{"compound": "SnAs", "space_group": "P63/mmc", "method": "r²SCAN+D3(BJ)", "conventional cell volume (Z = 2) [Å³]": 95.08}
{"compound": "ZrP2O6F2", "space_group": "P-3m1", "method": "rVV10", "unit cell volume [Å³]": 152.8, "number of formula units Z": 1}
{"compound": "Pt6HfGe4", "space_group": "P-6m2", "method": "r²SCAN", "unit cell volume (Z = 1) [Å³]": 180.8, "volume per atom [Å³]": 16.43}
{"compound": "VCu2", "space_group": "Immm", "method": "GGA-PBEsol", "cell volume [Å³]": 70.86, "number of atoms in the cell": 6}
{"compound": "Y2BiCu3O6", "space_group": "C2/m", "method": "SevenNet-0+D3(BJ) (machine-learned potential)", "unit cell volume [Å³]": 383.1, "number of formula units Z": 2}
{"compound": "Pd3PtZn2", "space_group": "P4/mmm", "method": "PET-OMat-S (machine-learned potential)", "conventional cell volume (6 atoms) [Å³]": 88.41, "volume per atom [Å³]": 14.73}
{"compound": "AgMgSn", "space_group": "I4mm", "method": "HSE06", "remark": "doubtful: it relaxed to a cell whose proportions differ from the given one's by over 8%", "unit-cell volume [Å³]": 129.4, "number of atoms in the cell": 6, "volume per atom [Å³]": 21.56}
{"compound": "TiRh6Be5", "space_group": "Cmmm", "method": "r²SCAN", "unit-cell volume [Å³]": 270.7, "number of formula units Z": 2}
{"compound": "GaAlBSb3", "space_group": "Imm2", "method": "HISS", "cell volume [Å³]": 296.8, "number of formula units Z": 2, "volume per atom [Å³]": 24.74}
{"compound": "Pr7UN8", "space_group": "Fm-3m", "method": "r²SCAN+rVV10", "unit cell volume (64 atoms) [Å³]": 1089, "volume per atom [Å³]": 17.02}
{"compound": "GaPSiSe", "space_group": "P3m1", "method": "rev-vdW-DF2", "cell volume (4 atoms) [Å³]": 90.39, "volume per atom [Å³]": 22.60}
{"compound": "Pd2ZrGa", "space_group": "Pmmn", "method": "r²SCAN", "unit cell volume [Å³]": 130.5, "number of formula units Z": 2, "volume per atom [Å³]": 16.31}
{"compound": "ordered In0.5Al0.5BP2", "space_group": "Amm2", "method": "GGA-PBEsol", "unit cell volume (32 atoms) [Å³]": 531.0, "volume per atom [Å³]": 16.59}
{"compound": "Y4SeS2", "space_group": "R-3m", "method": "LDA", "volume of the conventional unit cell (hexagonal axes) [Å³]": 471.9, "number of atoms in the cell": 21}
{"compound": "rock-salt rubidium hydride", "method": "PET-OMat-S (machine-learned potential)", "unit cell volume (Z = 4) [Å³]": 221.6}
{"compound": "Zr2IrGa8", "space_group": "P4/mmm", "method": "r²SCAN", "unit cell volume (11 atoms) [Å³]": 187.9}